formula & space group & theory & result \\
\hline
KBaNpO4 & I4mm & r²SCAN & effective DOS Nv (T = 300 K) 1e+20 per cm³; ΔE to next VB (same spin) 0.74 eV; E_VBM − E_VBM(opposite spin) 2.27 eV \\
NiAg4F6 & P4/mnc & r2SCAN+U & effective DOS Nv (T = 300 K) 4.6e+20 per cm³; ΔE to next VB (same spin) 0.00 eV; E_VBM − E_VBM(opposite spin) 0.02 eV \\
ZnMn3O(PO4)3 & P21/m & r2SCAN+U & effective DOS Nv (T = 300 K) 1.6e+20 per cm³; ΔE to next VB (same spin) 0.00 eV; E_VBM − E_VBM(opposite spin) 0.51 eV \\
NpY3Rb3Te8 & R-3m & r2SCAN+rVV10 & effective DOS Nv (T = 300 K) 4.8e+19 per cm³; ΔE to next VB (same spin) 0.00 eV; E_VBM − E_VBM(opposite spin) 0.06 eV \\
PuAgF6 & R-3 & r²SCAN & effective DOS Nv (T = 300 K) 8.8e+20 per cm³; ΔE to next VB (same spin) 0.00 eV; E_VBM − E_VBM(opposite spin) 0.12 eV \\
MnHg3Br8 & R-3m & r2SCAN+U+rVV10 & effective DOS Nv (T = 300 K) 1.8e+20 per cm³; ΔE to next VB (same spin) 0.00 eV \\
EuRbFr2Cl6 & R-3m & r2SCAN+rVV10 & effective DOS Nv (T = 300 K) 2.5e+20 per cm³; ΔE to next VB (same spin) 0.00 eV; E_VBM − E_VBM(opposite spin) 0.35 eV \\
huntite-type gadolinium gallium borate & - & r²SCAN & effective DOS Nv (T = 300 K) 5.3e+20 per cm³; ΔE to next VB (same spin) 0.27 eV; E_VBM − E_VBM(opposite spin) 0.00 eV \\
PaCdBr6 & C2/m & r2SCAN+rVV10 & effective DOS Nv (T = 300 K) 2.8e+21 per cm³; ΔE to next VB (same spin) 2.04 eV; E_VBM − E_VBM(opposite spin) 2.07 eV \\